Q: What does DFT-r2SCAN give for rhombohedral Gd2Ni7 intermetallic [No. 166]?
A: The shortest Ni–Ni distance is 2.41 Å and the shortest Gd–Ni distance is 2.81 Å.

Q: What does DFT-r2SCAN give for the (0 1 0) surface of monoclinic FMoO4Sm [No. 14] (outermost layer O, subsurface O)?
A: The displacement of surface oxygen atoms away from the middle of the slab is -0.09 Å.

Task: estimate the r2SCAN+U result for monoclinic magnesium nickel manganese oxide Mg4NiMn3O8 [No. 12].
Answer: bulk modulus K 169 GPa

Q: What does DFT-r2SCAN give for Sr2Cd4AlInSi2 [C2] (on the lattice of Sr2Zn4AlInSi2)?
A: The frequency of the lowest Γ-point optical mode (negative values denote imaginary frequencies) is 58.97 cm⁻¹.

Task: estimate the r2SCAN+rVV10 result for the (1 1 0) surface of monoclinic AsP3Pt2 [No. 6].
Answer: surface energy σ 1.4 J/m^2

Task: estimate the DFT-r2SCAN result for vanadium incorporated on the Al site in O0.6La0.2Al0.2 glass (site-averaged, EF at the VBM, referenced to bcc V and fcc Al) (remark: the same calculation in HSE06 failed its lab check; a learned potential made the glass).
Answer: formation energy of the +2 charge state -1.62 eV, formation energy of the +1 charge state -0.22 eV, formation energy of the 0 charge state 2.18 eV and formation energy of the -1 charge state 5.84 eV

Q: What does DFT-r2SCAN give for tetragonal Ba5AuIn4 intermetallic [No. 123]?
A: The R at λ = 450 nm is 57 %, the R at λ = 550 nm is 63 %, the R at λ = 633 nm is 62 % and the R at λ = 650 nm is 62 %.

Task: estimate the DFT-r2SCAN result for rhombohedral ytterbium mercury oxide YbHgO2 [No. 166].
Answer: density of states at the Fermi energy including spin-orbit interaction 0.41 per eV per atom

Q: What does DFT-r2SCAN give for α-quartz GeO2 [No. 152] (absolute temperature 300 K)?
A: The median mean free path of heat carriers is 36 nm, the median heat-carrier speed is 2.6 km s⁻¹ and the median relaxation time of heat-carrying phonons is 12 ps.

Task: estimate the DFT-r2SCAN result for monoclinic magnesium lithium indium selenide Mg2LiInSe4 [No. 8].
Answer: frequency of the lowest Γ-point optical mode (negative values denote imaginary frequencies) 49.61 cm⁻¹, orientationally averaged electronic relative permittivity εr,∞ 4.836 and direction-averaged n(0) 2.199

Q: What does DFT-r2SCAN give for Ruddlesden–Popper La2Li2O10Ti3?
A: The band center of the strongest IR absorption is 70 cm⁻¹, the integrated intensity of the strongest infrared absorption band is 4214 km/mol, the total IR intensity is 25378 km/mol and the maximum polar LO phonon wavenumber is 888 cm⁻¹.

Q: What does DFT-HSE06 give for cubic barium magnesium oxide Ba3MgO [No. 221]?
A: The mean atomic volume is 35 Å3/atom.

Task: estimate the MS1 result for rhombohedral cadmium indium tin oxide CdIn2SnO6 [No. 146].
Answer: calculated band gap 1.4 eV

Q: What does r2SCAN+U give for triclinic AcH2O6Pu [No. 2]?
A: The mean atomic volume is 13 Å3/atom.

Q: What does DFT-r2SCAN give for Sr2Pd3AgAs4 [P-4m2]?
A: The ρλ product along the least favorable axis is 34.8 ×10⁻¹⁶ Ω m².

Q: What does r2SCAN+rVV10 give for AuGe2Te2 [C2/c]?
A: The C11 is 85.6 GPa, the C12 is 50.4 GPa, the C13 is 33.1 GPa, the C22 is 88.1 GPa, the C23 is 34.0 GPa and the C33 is 75.3 GPa.

Task: estimate the r2SCAN+rVV10 result for monoclinic calcium yttrium bismuth selenide CaYBiSe4 [No. 10].
Answer: one-dimensional r.m.s. amplitude of vibration of calcium atoms at 0 K 0.053 Å, one-dimensional r.m.s. amplitude of vibration of yttrium atoms at 0 K 0.041 Å, one-dimensional r.m.s. amplitude of vibration of bismuth atoms at 0 K 0.036 Å and one-dimensional r.m.s. amplitude of vibration of selenium atoms at 0 K 0.044 Å

Q: What does DFT-r2SCAN give for Ti2AuGa3 [Imm2]?
A: The shortest Ga–Ga distance is 2.48 Å, the shortest Au–Ga distance is 2.50 Å and the shortest Ti–Ga distance is 2.86 Å.

Task: estimate the DFT-r2SCAN result for tetragonal Pd4Pt5Sn4 intermetallic [No. 87].
Answer: n(Pd 4d) per atom summed over filled states 9.4, centroid of the occupied Pd 4d PDOS (EF = 0) -2.92 eV, n(Pt 5d) per atom summed over filled states 9.1, centroid of the occupied Pt 5d PDOS (EF = 0) -3.38 eV, n(Sn 5s) per atom summed over filled states 1.4 and centroid of the occupied Sn 5s PDOS (EF = 0) -8.33 eV

Q: What does DFT-r2SCAN give for monoclinic magnesium zinc arsenide Mg2Zn2As3 [No. 12]?
A: The E_hull is 62 meV/atom, the cohesive energy Ec is 2.58 eV atom⁻¹ and the density ρ is 4.91 g/cm^3.

Task: estimate the DFT-HSE06 result for tetragonal AsNa3S4 [No. 121] (at the lattice parameters of Ag3AsS4).
Answer: calculated minimum direct energy gap 3.646 eV

Q: What does r2SCAN with HSE06 band edges give for a P_{C} center in monoclinic magnesium carbide Mg2C3 [No. 12] (Wyckoff 4i, x = 0.2, y = 0, z = 0.24, growth conditions giving the defect its lowest formation energy) (remark: further charges may be stable)?
A: The energy of defect formation with the Fermi level at the gap centre is 2.86 eV.

Q: What does PBE+U give for tetragonal manganese tantalum oxide Mn3Ta2O8 [No. 88]?
A: The spin magnetic moment of Mn is 4.30 μ_B.

Q: What does r2SCAN and HSE06 give for gamma-Cu2O7V2?
A: The band center of the strongest IR absorption is 696 cm⁻¹, the integrated intensity of the strongest infrared absorption band is 2675 km/mol, the total IR intensity is 11358 km/mol and the maximum polar LO phonon wavenumber is 1000 cm⁻¹.